DFT results

We ran PBE0 on Sr₁₆YHf₇O₃₂ (strontium yttrium hafnium oxide) (space group Pm, No. 6) (remark: the magnetic order is undecided) and found that its total spin moment is 1.00 μB/formula unit.
We ran r²SCAN on PbZrO3 (space group I4/m) and found that its total spin moment is 0.00 μB/formula unit.
We ran r²SCAN on Y4RhPd15 (space group P4/mmm) (remark: the magnetic order is undecided) and found that its magnetic moment per formula unit is 0.53 μB.
We ran r²SCAN on BaCuN (barium copper nitride) (space group P4₂/mmc, No. 131) and found that its total magnetic moment is 0.00 μB per formula unit.
When Li₂Fe₄O₇ (lithium iron oxide) (space group C2, No. 5) is calculated with r²SCAN+U, the total magnetization per formula unit is 0.00 μ_B.
When intermetallic FeCo₂Ni₂ (space group R3m, No. 160) is calculated with PBEsol (remark: another spin order may be lower), the total spin moment is 6.88 μB per formula unit.
When Zr₆WN₈ (zirconium tungsten nitride) (space group Fm3̄m, No. 225) is calculated with r²SCAN (remark: the magnetic order is undecided), the net moment is 0.48 μB/formula unit.
We ran LDA on MgCdVO₄ (magnesium cadmium vanadium oxide) (space group Cm, No. 8) (remark: another spin order may be lower) and found that its magnetic moment is 1.00 μB per formula unit.
We ran r²SCAN on intermetallic Cr₃Ni₃Pd (space group P4/mmm, No. 123) (remark: the magnetic order is undecided) and found that its total spin moment per formula unit is 0.95 μB.
When EuCr2B6 (space group Immm) is calculated with r²SCAN, the net moment per formula unit is 0.00 μB.
When CsIn3Al2Te8 (space group C2/m) is calculated with r²SCAN+rVV10, the magnetic moment is 0.00 μB/formula unit.
When Co4Mn5O10 (space group Cc) is calculated with r²SCAN+U, the magnetic moment per formula unit is 2.00 μB.
When PbLu₂O₂ (lead lutetium oxide) (space group I4/mmm, No. 139) is calculated with r²SCAN+rVV10, the total magnetic moment is 0.00 μB/formula unit.
We ran r²SCAN+rVV10 on intermetallic KMg₂Bi₂ (space group I4/mmm, No. 139) and found that its magnetic moment is 0.00 μB per formula unit.
We ran r²SCAN+U on BaMoO₃ (barium molybdenum oxide) (space group P4/mmm, No. 123) and found that its total magnetic moment is 0.00 μB per formula unit.
When MnWP₂ (manganese tungsten phosphide) (space group P6₃/mmc, No. 194) is calculated with HSE03 (remark: other calculations of this phase find no net moment), the total magnetic moment is 2.70 μB per formula unit.
When CuCrTiS₄ (copper chromium titanium sulfide) (space group Ima2, No. 46) is calculated with BLYP (remark: other calculations of this phase find no net moment), the net magnetic moment is 2.97 μB per formula unit.
We ran r²SCAN on FeCr₂Te₄ (iron chromium telluride) (space group C2/m, No. 12) and found that its total magnetization per formula unit is 9.77 μ_B.
We ran r²SCAN+rVV10 on As₂O₆Sr (space group P3̄1m, No. 162) and found that its net magnetic moment is 0.00 μB per formula unit.
We ran r²SCAN+rVV10 on BrInPb₂Te₂ (space group P2₁/m, No. 11) and found that its net moment per formula unit is 0.00 μB.
When SeSi₆ (space group I4̄m2, No. 119) is calculated with r²SCAN+rVV10, the total magnetic moment per formula unit is 0.00 μB.
When U2Ti3Si4 (space group P21/c) is calculated with r²SCAN (remark: the magnetic order is undecided), the total magnetic moment is 0.48 μB/formula unit.
When zirconium(IV) oxide (space group C2/m, No. 12) is calculated with r²SCAN, the magnetic moment is 0.00 μB/formula unit.
We ran r²SCAN on Y4Sn3 (space group I-43d) and found that its magnetic moment is 0.00 μB/formula unit.
When BGGS (space group P1, No. 1) is calculated with HSEsol, the total magnetic moment is 0.00 μB per formula unit.
When Sc₃TaN₄ (scandium tantalum nitride) (space group Cmmm, No. 65) is calculated with r²SCAN, the magnetic moment per formula unit is 0.00 μB.
When Nb3SiC (space group Cmcm) is calculated with r²SCAN, the net moment is 0.00 μB/formula unit.
We ran r²SCAN on BaCa₃O₁₆Te₄ (space group P2, No. 3) and found that its total magnetic moment per formula unit is 0.00 μB.
We ran TM on intermetallic Fe₃Au₅CoNi (space group Pm, No. 6) (remark: another spin order may be lower) and found that its net moment is 11.45 μB/formula unit.
When intermetallic MnRhPdGa (space group F4̄3m, No. 216) is calculated with LDA (remark: another spin order may be lower), the total spin moment is 4.23 μB/formula unit.
When intermetallic VTa₅Pt₂ (space group P4̄m2, No. 115) is calculated with PBEsol+SOC, the total magnetization per formula unit is 0.48 μ_B.
We ran r²SCAN on Zr₅N₆ (zirconium nitride) (space group C2/m, No. 12) and found that its magnetic moment is 0.00 μB per formula unit.